First-principles data

MACE-MPA-0 (machine-learned potential) predicts that HfSi₂O₆ (space group C222, #21) has a cell volume (18 atoms) of 307.6 Å³. DFT-PBEsol gives Rb₂AgNbO₄ (space group I4̄2m, #121) a unit cell volume of 320.7 Å³ and a number of atoms in the cell of 16. r2SCAN+rVV10 gives Ge₂P₂Te₅ (space group P3̄m1, #164) a cell volume V of 235.6 Å³ and a number of formula units Z of 1. DFT (r2SCAN) predicts that Ti₃CSb (space group Cmcm, #63) has a unit cell volume of 305.6 Å³, a number of atoms in the cell of 20 and a volume per atom of 15.28 Å³. hybrid DFT (HSE06) gives ZnGa₂SiP₄ (space group I4̄2m, #121) a cell volume (Z = 2) of 315.9 Å³. DFT-PBEsol predicts that Be₂CuScTe₄ (space group I4̄2m, #121) has a cell volume (16 atoms) of 410.3 Å³. DFT (r2SCAN) gives Zr₂TiN (space group Immm, #71) a conventional cell volume (8 atoms) of 135.4 Å³. r2SCAN+rVV10 predicts that anti-CdI2-type Ta₂C has a unit cell volume of 41.13 Å³ and a number of atoms in the cell of 3. HSE12s predicts that HfZrGe₂As₂ (space group P4mm, #99) has a unit-cell volume of 111.1 Å³ and a number of formula units Z of 1. BEEF-vdW gives BaPbAsCl (space group Pmm2, #25) a unit-cell volume of 139.3 Å³ and a number of formula units Z of 1. MACE-MPA-0+D3(BJ) (machine-learned potential) predicts that CsRbAs₂O₄ (space group Pmc2₁, #26) has a unit cell volume of 339.3 Å³ and a number of atoms in the cell of 16. DFT (r2SCAN) gives GeTa₂O₆ (space group Cc, #9) a cell volume (36 atoms) of 461.2 Å³. DFT (r2SCAN) gives CuAsTe (space group Pnma, #62) a cell volume V (12 atoms) of 296.5 Å³ and a volume per atom of 24.71 Å³. DFT (r2SCAN) predicts that MgZrMn₂Ge₂ (space group P4mm, #99) has a volume of the unit cell of 103.7 Å³, a number of atoms in the cell of 6 and a volume per atom of 17.29 Å³. DFT (r2SCAN) predicts that V4MnNi10 (space group Immm) has a cell volume of 333.6 Å³, a number of formula units Z of 2 and a volume per atom of 11.12 Å³. DFT (r2SCAN) gives Ti₂NiPdSn₂ (space group Pm, #6) a unit cell volume (Z = 4) of 441.1 Å³ and a volume per atom of 18.38 Å³. DFT (r2SCAN) gives La₅Si₃ (space group I4/mcm, #140) a unit cell volume of 906.2 Å³ and a number of atoms in the cell of 32. r2SCAN+rVV10 predicts that TlTcO₄ (space group I4₁/a, #88) has a unit cell volume (24 atoms) of 412.3 Å³. DFT-PBEsol predicts that cubic antiperovskite La₃AlN has a cell volume V (Z = 1) of 127.1 Å³ and a volume per atom of 25.41 Å³. DFT-PBEsol gives ScGaO₃ (space group R3c, #161) a unit-cell volume (hexagonal axes, 30 atoms) of 317.1 Å³. DFT (r2SCAN) gives Hf3FeCo8 (space group R3m) a unit cell volume (hexagonal axes, Z = 3) of 473.0 Å³. PET-OMat-S (machine-learned potential) predicts that Nb₂CrFe₃ (space group R3̄m, #166) has a conventional cell volume (hexagonal axes) of 237.1 Å³, a number of formula units Z of 3 and a volume per atom of 13.17 Å³. DFT (r2SCAN) gives NaCoPu₂O₈ (space group Cmmm, #65) a unit-cell volume (24 atoms) of 301.9 Å³ and a volume per atom of 12.58 Å³. DFT-PBEsol predicts that W₄Mo₃ (space group R3m, #160) has a cell volume (hexagonal axes, Z = 3) of 326.3 Å³ and a volume per atom of 15.54 Å³. DFT-PBEsol predicts that AgCuBr₂ (space group P3m1, #156) has a unit cell volume of 100.4 Å³, a number of atoms in the cell of 4 and a volume per atom of 25.11 Å³. DFT-PBEsol gives LiVPO₅ (space group C2/m, #12) a conventional cell volume of 425.5 Å³ and a number of atoms in the cell of 32. optB88-vdW gives ZrRh₃B (space group Pm3̄m, #221) a volume of the unit cell (5 atoms) of 71.36 Å³. DFT (r2SCAN) predicts that skippenite (Bi₂TeSe₂) (space group R3̄m, #166) has a unit cell volume (hexagonal axes) of 483.4 Å³ and a number of atoms in the cell of 15. MACE-MPA-0 (machine-learned potential) gives GeSiO4 (space group Pmn21) a conventional cell volume of 106.6 Å³ and a number of formula units Z of 2. optB86b-vdW gives beta-brass (CuZn) (space group Pm3̄m, #221) a volume of the unit cell (2 atoms) of 25.48 Å³. DFT-PBEsol predicts that La₃Zr₃In₂C₂ (space group P4̄m2, #115) has a cell volume of 224.8 Å³ and a number of atoms in the cell of 10. DFT-PBEsol predicts that La₂Sc₂In₂O (space group I4/mmm, #139) has a cell volume of 333.6 Å³ and a number of formula units Z of 2.